Calculated properties

zvyagintsevite (Pd3Pb) | PET-OMAD-S (machine-learned potential) | unit cell volume (4 atoms) 65.92 Å³ | volume per atom 16.48 Å³
rock-salt NaBr [Fm-3m] | TPSS | unit cell volume (Z = 4) 217.2 Å³ | volume per atom 27.15 Å³
PtGeAs [P2/m] | DFT-r2SCAN | cell volume 112.0 Å³ | number of formula units Z 2 | volume per atom 18.67 Å³
CrB4 [Immm] | DFT (LDA) | cell volume V 71.76 Å³ | number of atoms in the cell 10 | volume per atom 7.176 Å³
LiCd2AlS4 [I-42m] | DFT-HSE06 | volume of the unit cell (16 atoms) 362.2 Å³ | volume per atom 22.64 Å³
Mg2Pd2Ga [Immm] | DFT-r2SCAN | conventional cell volume 173.2 Å³ | number of formula units Z 2
MnGa [P213] | MACE-MPA-0 (machine-learned potential) | conventional cell volume 116.0 Å³ | number of formula units Z 4
ZrGeTe4 [Cmc21] | rVV10 | cell volume (Z = 4) 746.9 Å³
V6O13 [Cm] | DFT-r2SCAN | unit cell volume (38 atoms) 446.9 Å³
AgCu4Al5 [Cm] | SevenNet-0 (machine-learned potential) | unit cell volume 295.7 Å³ | number of atoms in the cell 20 | volume per atom 14.78 Å³
MgZn5Se3Te3 [P3m1] | PBE+D3(BJ) | unit cell volume (12 atoms) 316.2 Å³ | volume per atom 26.35 Å³
rutile-type CaCl2 | DFT-r2SCAN | unit cell volume 171.3 Å³ | number of atoms in the cell 6 | volume per atom 28.56 Å³
KHfIO6 [P312] | DFT-r2SCAN | volume of the unit cell 146.2 Å³ | number of atoms in the cell 9
Mg2Hf2Ti [I4/mmm] | PET-OMat-S (machine-learned potential) | conventional cell volume 212.5 Å³ | number of formula units Z 2
Pb2MnTeO6 [Fm-3m] | vdW-DF2 (remark: not the ground state; doubtful) | cell volume 566.7 Å³ | number of atoms in the cell 40
BaAs2O6 [Fd-3m] | DFT-r2SCAN | volume of the unit cell 861.8 Å³ | number of atoms in the cell 72
CdMoF6 [R-3] | DFT-PBEsol | conventional cell volume (hexagonal axes, Z = 3) 369.6 Å³ | volume per atom 15.40 Å³
Ba3Lu4O9 [R32] | DFT-PBEsol | volume of the conventional unit cell (hexagonal axes, 48 atoms) 761.7 Å³
CuO [P42/mmc] | PET-OMat-S (machine-learned potential) | cell volume V (Z = 2) 44.32 Å³
ScCu2GaO4 [C2/m] | SevenNet-l3i5+D3(BJ) (machine-learned potential) | unit-cell volume (Z = 2) 189.7 Å³
Rb2SnTe4 [P21/c] | HSEsol | conventional cell volume 1166 Å³ | number of atoms in the cell 28
NbP [I41md] | DFT (LDA) | volume of the conventional unit cell 122.5 Å³ | number of formula units Z 4
TlAsF6 [R-3] | SevenNet-l3i5 (machine-learned potential) | unit cell volume (hexagonal axes, 24 atoms) 457.2 Å³
Ir4InSe8 [F-43m] | PET-MAD-S 1.6 (machine-learned potential) | conventional cell volume 1215 Å³ | number of formula units Z 4
K2YSbTe4 [P2/m] | DFT-PBEsol | volume of the conventional unit cell 276.5 Å³ | number of formula units Z 1 | volume per atom 34.56 Å³
GeSi2 [Imma] | DFT (LDA) | cell volume (12 atoms) 247.9 Å³ | volume per atom 20.66 Å³
Li2Nb4O11 [C2/c] | DFT-r2SCAN | unit cell volume (68 atoms) 821.4 Å³ | volume per atom 12.08 Å³
Nb6BiSb [Pm-3] | DFT (LDA) | volume of the unit cell (8 atoms) 142.8 Å³ | volume per atom 17.85 Å³
In4PAsSb2 [Amm2] | PET-OMAD-S (machine-learned potential) | cell volume V (16 atoms) 488.2 Å³
Co2FeAl [P4/mmm] | DFT-HSE06 | unit cell volume 47.06 Å³ | number of atoms in the cell 4 | volume per atom 11.76 Å³
Ba3SiTe3Se2 [Pccn] | SCAN | conventional cell volume 1276 Å³ | number of atoms in the cell 36 | volume per atom 35.44 Å³
Ag2MnZrSe4 [Fmm2] | DFT-PBEsol | cell volume V 823.1 Å³ | number of formula units Z 4